Simulation summary

CsBa2Ta3O10 [P4/mmm], N on O's site, site 2e at 0 0.5 0.5 by HSE06 (remark: further charges may be stable) -> transition level above valence band (0/-1) 1.40 eV, transition level below conduction band (0/-1) 1.98 eV
CaCN2 [No. 166], oxygen dopant on a nitrogen site by HSE06 (remark: further charges may be stable) -> transition level above valence band (+1/-1) 3.16 eV, transition level below conduction band (+1/-1) 1.66 eV
TiCa4N4 [No. 2], lithium dopant on a calcium site, atomic position 2i: 0.26, 0.77, 0.52 by DD-RSH-CAM -> transition level above valence band (0/-1) 0.82 eV, transition level below conduction band (0/-1) 2.02 eV
Y2BaSi2O7F2 [No. 2], potassium dopant on a barium site by HSE06 (remark: further charges may be stable) -> transition level above valence band (0/-1) 0.67 eV, transition level below conduction band (0/-1) 6.26 eV
InHgAsSe [No. 160], carbon dopant on an arsenic site by r2SCAN+rVV10 with HSE06 band edges -> transition level above valence band (0/-1) 0.02 eV, transition level below conduction band (0/-1) 0.18 eV
orthorhombic SiS2 [Ibam], Cr on Si's site by HSE06 -> transition level above valence band (0/-1) 1.60 eV, transition level below conduction band (0/-1) 2.24 eV
4H-SiC, gallium dopant on a silicon site paired with an oxygen dopant on a carbon site by r2SCAN -> transition level above valence band (+1/0) 2.32 eV, transition level above valence band (0/-1) 2.51 eV
In2ZnTe3Se [No. 1], aluminum dopant on a zinc site by HSE06 (remark: further charges may be stable) -> transition level above valence band (+1/0) 1.63 eV, transition level below conduction band (+1/0) 0.02 eV
cinnabar (HgS) [P3221], Dy on Hg's site by HSE06 (remark: 4f levels left out) -> transition level above valence band (+1/-1) 2.15 eV, transition level below conduction band (+1/-1) 0.15 eV
Rb2GeS3 [No. 12], aluminum dopant on a germanium site by r2SCAN+rVV10 with HSE06 band edges -> transition level above valence band (+1/0) 0.72 eV, transition level below conduction band (+1/0) 2.67 eV, transition level above valence band (0/-1) 0.98 eV, transition level below conduction band (0/-1) 2.41 eV
wurtzite GaN, carbon dopant on a nitrogen site paired with a germanium dopant on a gallium site by HSE06 -> transition level above valence band (+1/0) 0.16 eV, transition level below conduction band (+1/0) 3.03 eV
tetragonal PbTeO3, lead monovacancy by r2SCAN with HSE06 band edges (remark: further charges may be stable) -> transition level above valence band (+3/+2) 0.24 eV, transition level below conduction band (+3/+2) 3.58 eV, transition level above valence band (+2/-2) 1.09 eV, transition level below conduction band (+2/-2) 2.73 eV